DFT results

Calculations on La4Y2C3Se3 in C2/m with r2SCAN meta-GGA yield a Hill shear modulus of 50.85 GPa, a polycrystalline Young's modulus (Hill) of 127.7 GPa, a Poisson's ratio (Hill) of 0.255, an aggregate compressional wave velocity VP of 5.093 km s⁻¹, a vt (polycrystal) of 2.920 km s⁻¹ and a ΘD (elastic) of 337.9 K. With HSE06 + SOC, we obtain for monoclinic GeAs in C2/m a thermoelectric power of the undoped crystal along its lowest-resistivity direction at 600 K of 259 μV K⁻¹, a thermoelectric power of the undoped crystal along its lowest-resistivity direction at 900 K of 222 μV K⁻¹, a Seebeck coefficient S of the undoped material at 600 K along the axis of second-highest conductivity of -335 μV K⁻¹, a Seebeck coefficient S of the undoped material at 900 K along the axis of second-highest conductivity of -195 μV K⁻¹, an undoped Seebeck coefficient along the third-best conducting direction at 600 K of -858 μV K⁻¹ and an undoped Seebeck coefficient along the third-best conducting direction at 900 K of -675 μV K⁻¹. Calculations on FeRhGe₂ in Pmc2₁ with r2SCAN meta-GGA yield a Vzz at the Fe nucleus of 4.74 ×10²¹ V/m², an asymmetry parameter η of the Fe EFG tensor of 0.16, a Vzz at the Rh nucleus of 3.71 ×10²¹ V/m² and an asymmetry parameter η of the Rh EFG tensor of 0.44. Calculations on Cr4Zn2CS in P-3m1 with r2SCAN meta-GGA (remark: not the ground state; doubtful: it relaxed to a cell whose proportions differ from the given one's by over 8%) yield a magnetic moment of 1.1 μB/atom.